{"formula": "rock-salt silver monochloride", "xc": "r²SCAN+D4", "unit cell volume [Å³]": 167.4, "number of formula units Z": 4}
{"formula": "tetragonal ordered TiNi2Al0.5Ga0.5", "sg": "No. 123", "xc": "HSE06", "remark": "doubtful: it relaxed to a cell whose proportions differ from the given one's by over 8%", "unit cell volume [Å³]": 100.5, "number of atoms in the cell": 8}
{"formula": "triclinic MgFe4(PO4)4", "sg": "No. 2", "xc": "r²SCAN+U", "unit cell volume (25 atoms) [Å³]": 357.2}
{"formula": "orthorhombic Fe7Al27N34", "sg": "No. 21", "xc": "r2SCAN", "unit cell volume (Z = 2) [Å³]": 1439, "volume per atom [Å³]": 10.58}
{"formula": "Rb4Au3I7", "sg": "C2/m", "xc": "PBE", "unit cell volume [Å³]": 1912, "number of formula units Z": 2}
{"formula": "orthorhombic Sc2GaN3", "sg": "No. 71", "xc": "r2SCAN", "unit cell volume [Å³]": 130.3, "number of formula units Z": 2}
{"formula": "orthorhombic MnAu2Al", "sg": "No. 47", "xc": "PBEsol", "unit cell volume (Z = 1) [Å³]": 62.54}
{"formula": "triclinic CoZn3V8O16", "sg": "No. 1", "xc": "PBE+U", "unit cell volume [Å³]": 314.4, "number of atoms in the cell": 28}
{"formula": "cubic TaCoSi", "sg": "No. 216", "xc": "r²SCANh", "unit cell volume [Å³]": 173.3, "number of atoms in the cell": 12, "volume per atom [Å³]": 14.44}
{"formula": "tetragonal Ba2HfTe2S2", "sg": "No. 139", "xc": "r²SCAN+rVV10", "unit cell volume [Å³]": 433.7, "number of formula units Z": 2}
{"formula": "cubic Cu3MnS4", "sg": "No. 215", "xc": "r2SCAN", "unit cell volume [Å³]": 157.5, "number of formula units Z": 1}
{"formula": "trigonal MoSiGe", "sg": "No. 153", "xc": "r²SCAN+D3(BJ)-ATM", "unit cell volume (Z = 3) [Å³]": 126.1}
{"formula": "Ba2Cu4In3Ga", "sg": "P-4m2", "xc": "PBEsol", "unit cell volume (10 atoms) [Å³]": 222.7}
{"formula": "tetragonal BeCdSn2As4", "sg": "No. 82", "xc": "PET-OMAD-S (machine-learned potential)", "unit cell volume [Å³]": 396.3, "number of formula units Z": 2}
{"formula": "orthorhombic BAsO3", "sg": "No. 33", "xc": "r2SCAN", "unit cell volume [Å³]": 273.8, "number of atoms in the cell": 20, "volume per atom [Å³]": 13.69}
{"formula": "CaZn2O3", "sg": "R3m", "xc": "r2SCAN", "unit cell volume (hexagonal axes) [Å³]": 229.0, "number of formula units Z": 3}
{"formula": "tetragonal Ga2SiSe", "sg": "No. 122", "xc": "LDA", "unit cell volume (16 atoms) [Å³]": 357.7, "volume per atom [Å³]": 22.36}
{"formula": "orthorhombic La2Pd3Hg5", "sg": "No. 72", "xc": "r2SCAN", "unit cell volume [Å³]": 914.0, "number of formula units Z": 4}
{"formula": "hexagonal ZrWAlC", "sg": "No. 187", "xc": "r2SCAN", "unit cell volume [Å³]": 119.8, "number of atoms in the cell": 8, "volume per atom [Å³]": 14.97}
{"formula": "Hf2ZrSe6", "sg": "P-31m", "xc": "LDA", "unit cell volume (9 atoms) [Å³]": 209.1}
{"formula": "rhombohedral InAl7As5Bi3", "sg": "No. 160", "xc": "PBEsol", "unit cell volume (hexagonal axes) [Å³]": 1281, "number of formula units Z": 3}
{"formula": "Cd2AsCl", "sg": "R3m", "xc": "r²SCAN+D3(BJ)", "unit cell volume (hexagonal axes, 12 atoms) [Å³]": 344.2}
{"formula": "tetragonal Na2AlBO4", "sg": "No. 82", "xc": "r2SCAN", "unit cell volume [Å³]": 164.2, "number of formula units Z": 2, "volume per atom [Å³]": 10.27}
{"formula": "Pb3GeSn2", "sg": "P3m1", "xc": "MACE-MPA-0 (machine-learned potential)", "unit cell volume (12 atoms) [Å³]": 442.9, "volume per atom [Å³]": 36.90}
{"formula": "Ag", "sg": "Im-3m", "xc": "PBEsol", "unit cell volume (2 atoms) [Å³]": 33.51}
{"formula": "HfPdGa2", "sg": "Cmcm", "xc": "r2SCAN", "unit cell volume [Å³]": 262.9, "number of formula units Z": 4, "volume per atom [Å³]": 16.43}
{"formula": "hexagonal Mg2LaHgP3", "sg": "No. 194", "xc": "BEEF-vdW", "unit cell volume (14 atoms) [Å³]": 343.5}
{"formula": "HfCo3Al2", "sg": "P4/mmm", "xc": "PBEsol", "unit cell volume [Å³]": 75.17, "number of atoms in the cell": 6, "volume per atom [Å³]": 12.53}
{"formula": "tetragonal ordered Cd0.5Zn0.5SnSb2", "sg": "No. 82", "xc": "r²SCAN+rVV10", "unit cell volume (16 atoms) [Å³]": 523.2}
{"formula": "Mn5SbTe8", "sg": "R-3m", "xc": "r²SCAN+rVV10", "unit cell volume (hexagonal axes, Z = 6) [Å³]": 2241}
{"formula": "tetragonal Ca2PtAu", "sg": "No. 123", "xc": "SCAN", "unit cell volume (Z = 1) [Å³]": 87.38}
{"formula": "cubic ordered GaAs0.75P0.25", "sg": "No. 215", "xc": "r²SCANh", "unit cell volume [Å³]": 175.6, "number of atoms in the cell": 8, "volume per atom [Å³]": 21.95}